Formula, Symmetry, Functional, Result, lab value
AgLi5As2, "I-42d, #122", "a calculation of effective masses (r2SCAN on HSE06's structure, without spin-orbit coupling)", hole effective mass in the lightest direction 0.41 m₀; hole effective mass in the heaviest direction 0.43 m₀; separation ΔE between the top valence band and the next lower band at the hole band edge 0.07 eV; minimum CB to CB+1 separation ΔE_min around the CBM 0.00 eV; closest approach in energy of the top valence band to the next lower band around the VBM 0.01 eV; larger of the average electron and hole effective masses in r2SCAN 0.45 m₀, -
GaCdPS, "Pmn21, #31", "a calculation of effective masses (r2SCAN on HSE06's structure, without spin-orbit coupling)", hole effective mass in the lightest direction 0.18 m₀; hole effective mass in the heaviest direction 24.41 m₀; separation ΔE between the top valence band and the next lower band at the hole band edge 0.08 eV; minimum CB to CB+1 separation ΔE_min around the CBM 0.61 eV; closest approach in energy of the top valence band to the next lower band around the VBM 0.04 eV; larger of the average electron and hole effective masses in r2SCAN 0.40 m₀, -
GaTlS2, "C2/c, #15", "a calculation of effective masses (r2SCAN on HSE06's structure, without spin-orbit coupling)", hole effective mass in the lightest direction 0.56 m₀; hole effective mass in the heaviest direction 1.89 m₀; separation ΔE between the top valence band and the next lower band at the hole band edge 0.92 eV; minimum CB to CB+1 separation ΔE_min around the CBM 1.27 eV; closest approach in energy of the top valence band to the next lower band around the VBM 0.54 eV, -
Ac2GeI2, "R-3m, #166", r2SCAN+D4, hole effective mass in the lightest direction 0.65 m₀; hole effective mass in the heaviest direction 22.67 m₀; separation ΔE between the top valence band and the next lower band at the hole band edge 0.19 eV; avg. intralayer electron eff. mass 0.33 m₀, -
ZnAs2, P21/c, "a calculation of effective masses (r2SCAN on HSE06's structure, without spin-orbit coupling)", hole effective mass in the lightest direction 0.13 m₀; hole effective mass in the heaviest direction 6.12 m₀; separation ΔE between the top valence band and the next lower band at the hole band edge 0.49 eV; minimum CB to CB+1 separation ΔE_min around the CBM 0.46 eV; closest approach in energy of the top valence band to the next lower band around the VBM 0.00 eV; magnitude of the exchange splitting of the conduction band edge 0.00 eV, hole mass = 2.45 m_e (monoclinic)
KSi2N3, "C2/c, #15", "a calculation of effective masses (r2SCAN on HSE06's structure, without spin-orbit coupling)", hole effective mass in the lightest direction 0.59 m₀; hole effective mass in the heaviest direction 9.30 m₀; separation ΔE between the top valence band and the next lower band at the hole band edge 0.15 eV; minimum CB to CB+1 separation ΔE_min around the CBM 0.05 eV; closest approach in energy of the top valence band to the next lower band around the VBM 0.00 eV, -
ScOBr, Pmmn, r2SCAN+D4, hole effective mass in the lightest direction 0.71 m₀; separation ΔE between the top valence band and the next lower band at the hole band edge 0.09 eV; ratio of maximum to minimum in-plane electron effective mass 2.8; lightest in-plane electron effective mass 0.80 m₀, -
LuSeBr, Pmmn, "a calculation of effective masses (r2SCAN on HSE06+D3's structure, without spin-orbit coupling)", hole effective mass in the lightest direction 0.34 m₀; separation ΔE between the top valence band and the next lower band at the hole band edge 0.17 eV; minimum CB to CB+1 separation ΔE_min around the CBM 0.00 eV; closest approach in energy of the top valence band to the next lower band around the VBM 0.11 eV, -
ZnMgO2, "Pmc21, #26", "a calculation of effective masses (r2SCAN on HSE06's structure, without spin-orbit coupling)", hole effective mass in the lightest direction 1.29 m₀; hole effective mass in the heaviest direction 18.85 m₀; separation ΔE between the top valence band and the next lower band at the hole band edge 0.03 eV; minimum CB to CB+1 separation ΔE_min around the CBM 3.95 eV; closest approach in energy of the top valence band to the next lower band around the VBM 0.01 eV, -
AlHg2PSe2, "Cmc21, #36", "a calculation of effective masses (r2SCAN on HSE06's structure, without spin-orbit coupling)", hole effective mass in the lightest direction 0.82 m₀; hole effective mass in the heaviest direction 1.23 m₀; separation ΔE between the top valence band and the next lower band at the hole band edge 0.03 eV; minimum CB to CB+1 separation ΔE_min around the CBM 0.66 eV; closest approach in energy of the top valence band to the next lower band around the VBM 0.00 eV; larger of the average electron and hole effective masses in r2SCAN 1.01 m₀, -
CaGeN2, "Pna21, #33", "a calculation of effective masses (r2SCAN on LDA's structure, without spin-orbit coupling)", hole effective mass in the lightest direction 2.42 m₀; hole effective mass in the heaviest direction 3.70 m₀; density of states effective mass of holes mdh 6.38 m₀; separation ΔE between the top valence band and the next lower band at the hole band edge 0.00 eV; closest approach in energy of the top valence band to the next lower band around the VBM 0.00 eV, -
InSeCl, "Pmmn, #59", "a calculation of effective masses (r2SCAN on HSE06+D3's structure, without spin-orbit coupling)", hole effective mass in the lightest direction 0.25 m₀; separation ΔE between the top valence band and the next lower band at the hole band edge 1.14 eV; minimum CB to CB+1 separation ΔE_min around the CBM 0.00 eV; closest approach in energy of the top valence band to the next lower band around the VBM 1.07 eV, -
Li2Mg2O3, P-3m1, "a calculation of effective masses (r2SCAN on HSE06's structure, without spin-orbit coupling)", hole effective mass in the lightest direction 1.68 m₀; hole effective mass in the heaviest direction 18.47 m₀; separation ΔE between the top valence band and the next lower band at the hole band edge 0.00 eV; minimum CB to CB+1 separation ΔE_min around the CBM 2.58 eV; closest approach in energy of the top valence band to the next lower band around the VBM 0.00 eV, -
MgGeTeO6, P312, "a calculation of effective masses (r2SCAN on HSE06's structure, without spin-orbit coupling)", hole effective mass in the lightest direction 2.03 m₀; hole effective mass in the heaviest direction 14.13 m₀; separation ΔE between the top valence band and the next lower band at the hole band edge 0.56 eV; minimum CB to CB+1 separation ΔE_min around the CBM 3.20 eV; closest approach in energy of the top valence band to the next lower band around the VBM 0.04 eV, -
Mo2TeS3, "P3m1, #156", r2SCAN+D4, hole effective mass in the lightest direction 0.86 m₀; hole effective mass in the heaviest direction 13.37 m₀; separation ΔE between the top valence band and the next lower band at the hole band edge 0.99 eV; average in-plane mh* 0.86 m₀, -
K2LuScS4, R-3m, "a calculation of effective masses (r2SCAN on HSE06's structure, without spin-orbit coupling)", hole effective mass in the lightest direction 0.58 m₀; hole effective mass in the heaviest direction 14.82 m₀; separation ΔE between the top valence band and the next lower band at the hole band edge 0.00 eV; minimum CB to CB+1 separation ΔE_min around the CBM 0.47 eV; closest approach in energy of the top valence band to the next lower band around the VBM 0.00 eV; larger of the average electron and hole effective masses in r2SCAN 1.02 m₀, -
CuYOSe, "P4/nmm, #129", "a calculation of effective masses (r2SCAN on HSE06+D3's structure, without spin-orbit coupling)", hole effective mass in the lightest direction 0.63 m₀; hole effective mass in the heaviest direction 2.24 m₀; separation ΔE between the top valence band and the next lower band at the hole band edge 0.00 eV; minimum CB to CB+1 separation ΔE_min around the CBM 0.45 eV; closest approach in energy of the top valence band to the next lower band around the VBM 0.00 eV, -
InYSrTe3, "C2/m, #12", "a calculation of effective masses (r2SCAN on HSE06's structure, without spin-orbit coupling)", hole effective mass in the lightest direction 0.13 m₀; hole effective mass in the heaviest direction 4.61 m₀; density of states effective mass of holes mdh 2.74 m₀; smallest direct gap between the top two valence bands near the band edge 0.85 eV; closest approach in energy of the top valence band to the next lower band around the VBM 0.52 eV, -
Mg3NaSiAs, "P4/nmm, #129", "a calculation of effective masses (r2SCAN on HSE06's structure, without spin-orbit coupling)", hole effective mass in the lightest direction 0.35 m₀; hole effective mass in the heaviest direction 4.88 m₀; separation ΔE between the top valence band and the next lower band at the hole band edge 0.00 eV; minimum CB to CB+1 separation ΔE_min around the CBM 0.39 eV; closest approach in energy of the top valence band to the next lower band around the VBM 0.00 eV; magnitude of the exchange splitting of the conduction band edge 0.00 eV, -
GaZnPS, "Pmn21, #31", "a calculation of effective masses (r2SCAN on HSE06's structure, without spin-orbit coupling)", hole effective mass in the lightest direction 0.16 m₀; separation ΔE between the top valence band and the next lower band at the hole band edge 0.18 eV; minimum CB to CB+1 separation ΔE_min around the CBM 0.18 eV; closest approach in energy of the top valence band to the next lower band around the VBM 0.12 eV; larger of the average electron and hole effective masses in r2SCAN 0.39 m₀, -
defect chalcopyrite Ga2HgS4, -, "a calculation of effective masses (r2SCAN on HSE06's structure, without spin-orbit coupling)", hole effective mass in the lightest direction 1.15 m₀; hole effective mass in the heaviest direction 1.38 m₀; separation ΔE between the top valence band and the next lower band at the hole band edge 0.00 eV; minimum CB to CB+1 separation ΔE_min around the CBM 1.89 eV; closest approach in energy of the top valence band to the next lower band around the VBM 0.00 eV, -
GaInO3, "R3c, #161", "a calculation of effective masses (r2SCAN on HSE06's structure, without spin-orbit coupling)", hole effective mass in the lightest direction 2.35 m₀; hole effective mass in the heaviest direction 2.55 m₀; separation ΔE between the top valence band and the next lower band at the hole band edge 0.22 eV; r2SCAN minimum direct CB1–CB2 splitting near the CBM 3.44 eV; closest approach in energy of the top valence band to the next lower band around the VBM 0.00 eV, -
α-NaSbS2, -, "a calculation of effective masses (r2SCAN on HSE06's structure, without spin-orbit coupling)", hole effective mass in the lightest direction 0.31 m₀; hole effective mass in the heaviest direction 0.91 m₀; separation ΔE between the top valence band and the next lower band at the hole band edge 0.83 eV; minimum CB to CB+1 separation ΔE_min around the CBM 0.00 eV; closest approach in energy of the top valence band to the next lower band around the VBM 0.76 eV; larger of the average electron and hole effective masses in r2SCAN 0.46 m₀, -
zinc-blende ZnS, F-43m, "a calculation of effective masses (r2SCAN on HSE06's structure, without spin-orbit coupling)", hole effective mass in the lightest direction 0.78 m₀; hole effective mass in the heaviest direction 0.78 m₀; separation ΔE between the top valence band and the next lower band at the hole band edge 0.00 eV; minimum CB to CB+1 separation ΔE_min around the CBM 4.11 eV; closest approach in energy of the top valence band to the next lower band around the VBM 0.00 eV, "hole mass = 0.59 m_e (zincblende, 300 K)"